Computed values

wurtzite lithium iodide, gap: G0W0
functional: G0W0@r²SCAN
calculated least direct gap by G0W0, before the exciton: 6.77 eV

Ir4Al in No. 87
functional: r2SCAN
mean Bader charge (Ir): -0.56 e
mean Bader charge (Al): 2.24 e

RhAl7 in No. 123
functional: PBEsol+DMFT
largest lasting moment of a d shell in the paramagnet: 0.035 μB
largest instantaneous moment of a d shell: 1.123 μB
mass enhancement of the quasiparticles: 1.014

LaPd12 in No. 139
functional: r2SCAN
bulk modulus: 157 GPa

K4Be3O5 in No. 15, electrons in the conduction band
functional: HSE06 with spin–orbit coupling
Seebeck coefficient at 300 K (doping 1e+18 per cm³): -407 μV/K
Seebeck coefficient at 300 K (doping 1e+19 per cm³): -216 μV/K
Seebeck coefficient at 300 K (doping 1e+20 per cm³): -68 μV/K

CuBSeS in No. 24, electrons in the conduction band
functional: r²SCAN with spin–orbit coupling
highest power factor over relaxation time (300 K): 8.3 ×10¹⁰ W/(m K² s)
highest power factor over relaxation time (600 K): 23 ×10¹⁰ W/(m K² s)
highest power factor over relaxation time (900 K): 41 ×10¹⁰ W/(m K² s)

Li2LaPuSe4 in No. 10
functional: r²SCAN+rVV10
nearest neighbours (Li–Se): 2.85 Å
nearest neighbours (Pu–Se): 2.93 Å
nearest neighbours (La–Se): 2.98 Å

TiCuIn in No. 194
functional: r2SCAN
mean spins with what they induce (Ti): 0.88 μB